We ran r2SCAN, for the best-conducting or the mean polarisation on Au3Cs2Br (space group P-3m1, #164) and found that its photon energy at which transitions between bands give an ε2 of 1 for the best-conducting or the mean polarisation is 1.68 eV and its energy of the lowest plasmon for the best-conducting or the mean polarisation is 3.15 eV.